When ClCo$_{2}$I$_{3}$ (space group C2) is calculated with HSE, the computed direct gap E$_{g}$^dir is 3.41 eV and the calculated density is 3.82 g/cm3.
When CoPtAgAl$_{3}$ intermetallic (space group P4mm) is calculated with GGA-PBEsol, the computed electronic band gap is 0.0 eV.
When the platinum boride Pt$_{2}$B (space group P6$_{3}$/mmc) is calculated with r²SCAN+rVV10, from the Fermi surface, the mean plasma energy ħω_p is 6.07 eV.
We ran GGA-PBEsol on HfTi intermetallic (space group P4/mmm) and found that its electronic DOS in a window of about ±0.4 eV centered on the Fermi energy is 1.563 states/eV per atom, its highest Γ-point phonon frequency of the simulation cell is 195.8 cm⁻¹ and its alloy formation energy referenced to the Fm$\bar{3}$m phases of hafnium and titanium is 26.98 meV atom⁻¹.
We ran r²SCAN+rVV10 on BrH$_{2}$O$_{2}$Sc (space group P2$_{1}$/c) and found that its formation energy from the elements is -2.0 eV per atom.
Experimentally, PuB2 (P6/mmm) has a density of 12.47 g/cm³ (hexagonal). When AlB2-type PuB2 (space group P6/mmm) is calculated with GGA-PBE, the calculated density is 12.94 g/cm3, the energy above the convex hull of competing phases is 3 meV atom⁻¹, the cohesive energy E$_{c}$ is 5.72 eV per atom and the density of states at the Fermi energy is 1.61 per eV per atom.
We ran GGA-PBEsol on Be$_{5}$C$_{3}$FSc (space group R3m) and found that its calculated density is 2.94 g/cm3.
We ran HSE on antifluorite lithium sulphide and found that its computed electronic band gap is 4.7 eV.
When the silver cadmium indium selenide Ag$_{2}$Cd$_{5}$In$_{4}$Se$_{12}$ (space group P2$_{1}$) is calculated with r²SCAN+rVV10, averaged at 300 K, the average hole effective mass is 1.80 m0.
We ran r²SCAN on the iron thallium arsenide Fe$_{2}$TlAs$_{2}$ (space group Cmcm) and found that its calculated density is 7.23 g/cm3, its energy above the convex hull of competing phases is -9 meV atom⁻¹ and its cohesive energy E$_{c}$ is 3.52 eV per atom.
When TlBF4 (space group I41/amd) is calculated with r²SCAN, the computed electronic band gap is 6.2 eV.
When Mn$_2$(OH)F$_3$ (space group Pm) is calculated with r²SCAN+U+rVV10, the formation energy from the elements is -2.4 eV per atom.
As measured, TlSbS2 (P-1) has a density of 5.79 g/cm³ (weissbergite). When triclinic thallium antimony sulfide is calculated with r²SCAN, the calculated density is 5.79 g/cm3, the energy above the convex hull of competing phases is -28 meV atom⁻¹ and the cohesive energy E$_{c}$ is 3.05 eV per atom.
We ran VASP (PBEsol) on the 4H polytype of SiC containing 10^16.1 Be dopant atoms/cm³ after growth at 2000 °C with anion share 1 and found that its thermal ionisation energy of the acceptor is 0.293 eV.
We ran HSE on the (100) thorium orthosilicate surface (space group I4$_{1}$/amd) (10.7 Å film) and found that its surface ionization potential is 7.9 eV.
When titanium pyroarsenate (space group C2/c) is calculated with HSE, the computed electronic band gap is 4.6 eV.